First-principles data

Crystal, Space group, Case, Theory, N(E) within ~0.2 eV of E_F [states/eV per atom]
trigonal TiTaNbRu3, P3m1, -, r2SCAN+SOC, 1.147
tetragonal Ta3W2Mo, P4/mmm, "(110) facet, 9.1 Å film", r2SCAN, 0.827
tetragonal YTiPO, P4/nmm, -, HSE06, 0.324
cubic Zr6AlSnC2, Fm-3m, on the lattice of Ti6AlSnC2, r2SCAN, 0.349